formula, space group, case, method, median mean free path Λ of thermal energy carriers [nm], median phonon group velocity (heat-carrying modes) [km s⁻¹], thermal-conductivity-weighted median phonon lifetime [ps]
PtS2, R-3m, at 300 kelvin, r2SCAN+rVV10, 220, 3.0, 53
Cs2V4O9, P4_2/m, at 600 kelvin, r2SCAN+U, 1.2, 1.8, 0.69
Al3O4F, Cc, at 600 kelvin, DFT-r2SCAN, 11, 5.2, 1.9
LaPaN2Te, I4mm, at 300 kelvin, DFT-r2SCAN, 17, 2.3, 8.9
Bi3FeO7, P2_1, at 600 kelvin, r2SCAN+U, 13, 2.0, 5.9
orthorhombic Ni2Ge, -, at 600 kelvin, DFT-r2SCAN, 2.4, 2.1, 1.1
BaFeRhO6, P312, at 300 kelvin, r2SCAN+U, 18, 2.7, 8.2
antiperovskite Ca3SnO, -, at 300 kelvin, DFT-r2SCAN, 13, 2.7, 6.4
olivine-type CaYbInS4, -, at 300 kelvin, r2SCAN+rVV10, 81, 1.9, 34
Ba3GdRe2O9, P6_3/mmc, at 300 kelvin, DFT-r2SCAN, 11, 2.2, 4.6
Cu2InAlS4, I-42m, at 600 kelvin, DFT-r2SCAN, 84, 2.7, 22
CaMnSiO4, Pnma, at 600 K, r2SCAN+U, 14, 3.4, 3.6
Cs3Nb2Cl9, P6_3/mmc, at 300 kelvin, r2SCAN+rVV10, 14, 1.5, 7.5
VFeRuAl, F-43m, at 600 kelvin, DFT-r2SCAN, 32, 3.8, 8.4
Sr2ZnSbN, P21/m, at 300 K, r2SCAN+rVV10, 25, 2.2, 11
BiNi2InO6, R3, at 300 kelvin, r2SCAN+U, 120, 2.9, 32
In4As3P, P-43m, at 300 K, r2SCAN+rVV10, 720, 2.2, 340
Ba3MnS5, I4/mcm, at 300 kelvin, r2SCAN+rVV10, 14, 2.1, 6.0
Cu3TaTeSe2S, Cm, at 600 kelvin, DFT-r2SCAN, 37, 1.8, 19
BaCaMnTe3, Pnma, at 300 kelvin, r2SCAN+rVV10, 13, 1.6, 8.2
Ca2SnO4, Imma, at 300 K, DFT-r2SCAN, 81, 3.4, 20
Sc2Se2S, Immm, at 600 kelvin, DFT-r2SCAN, 16, 2.8, 5.4
HfZr2Ni4Bi2Sb2, I-42m, at 600 kelvin, DFT-r2SCAN, 40, 2.4, 15
Gd11Y5O24, C2, at 300 kelvin, DFT-r2SCAN, 150, 2.8, 39
CaMnGe, P4/nmm, at 600 kelvin, DFT-r2SCAN, 11, 2.5, 4.7
Fe2TaTe3, P2_1/m, at 600 kelvin, r2SCAN+rVV10, 23, 1.6, 12